DFT results

Ca4Al5Si6 (space group Cmc21) | DFT-r2SCAN | Drude plasma frequency: 2.61 eV | vF,rms: 5.17 ×10⁵ m/s | ρ0λ product: 43.9 ×10⁻¹⁶ Ω m² | ωp,min: 1.45 eV | plasma frequency along the direction where it is highest: 3.98 eV | ρλ product along the best axis: 22.6 ×10⁻¹⁶ Ω m²
Ni2PtAl3 (space group P4/mmm, no. 123) | DFT-r2SCAN | Drude plasma frequency: 6.63 eV | vF,rms: 7.60 ×10⁵ m/s | ρ0λ product: 8.72 ×10⁻¹⁶ Ω m² | ωp,min: 6.12 eV | plasma frequency along the direction where it is highest: 6.87 eV | ρλ product along the best axis: 8.04 ×10⁻¹⁶ Ω m²
Zr2Rh5Ge (space group Pbam, no. 55) | DFT-r2SCAN | Drude plasma frequency: 2.66 eV | vF,rms: 2.98 ×10⁵ m/s | ρ0λ product: 22.0 ×10⁻¹⁶ Ω m² | ωp,min: 2.07 eV | plasma frequency along the direction where it is highest: 3.15 eV | ρλ product along the best axis: 15.3 ×10⁻¹⁶ Ω m²
ZrTaB3 (space group Cmcm, no. 63) | DFT-r2SCAN | Drude plasma frequency: 4.19 eV | vF,rms: 7.19 ×10⁵ m/s | ρ0λ product: 21.2 ×10⁻¹⁶ Ω m² | ωp,min: 3.88 eV | plasma frequency along the direction where it is highest: 4.65 eV | ρλ product along the best axis: 17.1 ×10⁻¹⁶ Ω m²
RuRhGaSn (space group F-43m, no. 216) | DFT-r2SCAN | Drude plasma frequency: 4.33 eV | vF,rms: 5.61 ×10⁵ m/s | ρ0λ product: 18.5 ×10⁻¹⁶ Ω m²
ordered CaPd2As1.5P0.5 (space group P-4m2, no. 115) | DFT-r2SCAN | Drude plasma frequency: 4.08 eV | vF,rms: 5.47 ×10⁵ m/s | ρ0λ product: 17.7 ×10⁻¹⁶ Ω m² | ωp,min: 3.20 eV | plasma frequency along the direction where it is highest: 4.46 eV | ρλ product along the best axis: 14.6 ×10⁻¹⁶ Ω m²
Na2AmS3 (space group C2/m) | DFT-r2SCAN | Drude plasma frequency: 0.87 eV | vF,rms: 1.61 ×10⁵ m/s | ρ0λ product: 112 ×10⁻¹⁶ Ω m² | ωp,min: 0.48 eV | plasma frequency along the direction where it is highest: 1.05 eV | ρλ product along the best axis: 77.5 ×10⁻¹⁶ Ω m²
RuIrPd2 (space group R3m, no. 160) | DFT-r2SCAN | Drude plasma frequency: 6.41 eV | vF,rms: 4.38 ×10⁵ m/s | ρ0λ product: 6.08 ×10⁻¹⁶ Ω m² | ωp,min: 5.69 eV | plasma frequency along the direction where it is highest: 6.74 eV | ρλ product along the best axis: 5.56 ×10⁻¹⁶ Ω m²
NiRh5In6 (space group P2/m, no. 10) | DFT-r2SCAN | Drude plasma frequency: 5.00 eV | vF,rms: 6.80 ×10⁵ m/s | ρ0λ product: 14.8 ×10⁻¹⁶ Ω m² | ωp,min: 4.26 eV | plasma frequency along the direction where it is highest: 6.08 eV | ρλ product along the best axis: 10.0 ×10⁻¹⁶ Ω m²
Pd2ZnAl6 (space group C2/m, no. 12) | DFT-r2SCAN | Drude plasma frequency: 5.09 eV | vF,rms: 7.22 ×10⁵ m/s | ρ0λ product: 14.9 ×10⁻¹⁶ Ω m² | ωp,min: 4.70 eV | plasma frequency along the direction where it is highest: 5.36 eV | ρλ product along the best axis: 13.3 ×10⁻¹⁶ Ω m²
MnFe3Pt12 (space group P4/mmm, no. 123) | DFT-r2SCAN | Drude plasma frequency: 4.30 eV | vF,rms: 3.64 ×10⁵ m/s | ρ0λ product: 10.5 ×10⁻¹⁶ Ω m² | ωp,min: 3.66 eV | plasma frequency along the direction where it is highest: 4.59 eV | ρλ product along the best axis: 9.34 ×10⁻¹⁶ Ω m²
Mo2AlC (space group R3m) | DFT-r2SCAN | Drude plasma frequency: 5.11 eV | vF,rms: 5.47 ×10⁵ m/s | ρ0λ product: 10.8 ×10⁻¹⁶ Ω m² | ωp,min: 3.34 eV | plasma frequency along the direction where it is highest: 5.80 eV | ρλ product along the best axis: 8.86 ×10⁻¹⁶ Ω m²